Au₃RbSi in R3m / optB88-vdW / lowest optical-branch frequency at the BZ center (negative for an imaginary mode): 37.08 cm-1
stannite-type CuInS₄Zn₂, under uniaxial strain of +2.4% in the [110] direction, other dimensions fixed / HSE06 / lowest optical-branch frequency at the BZ center (negative for an imaginary mode): 81.40 cm-1